First-principles data

Sc3CoAl3Ge2 in P-62m | DFT-r2SCAN | cell parameter a: 6.632 Å | length of lattice vector c: 3.965 Å | theoretical density: 4.618 g/cc | average nearest-neighbor distance ⟨dNN⟩: 2.583 Å
MgNiO2 in I41/amd | GW (G₀W₀@r2SCAN) | theoretical smallest direct gap: 4.57 eV | theoretical E_gap with SO coupling: 4.39 eV | quasiparticle renormalization factor Z at the VBM: 0.67 | Z factor at the conduction band edge: 0.67
Ti3C2 in C2/m | DFT-r2SCAN | stiffness coefficient c11: 382 GPa | stiffness coefficient c12: 88.9 GPa | stiffness coefficient c13: 81.9 GPa | stiffness coefficient c22: 393 GPa | stiffness coefficient c23: 82.2 GPa | stiffness coefficient c33: 364 GPa
Ag6ZnF8 in R-3 | r2SCAN shifted to the HSE06 gap | ordinary refractive index at 589 nm: 1.89 | refractive index for 589 nm light polarised parallel to the c-axis: 1.95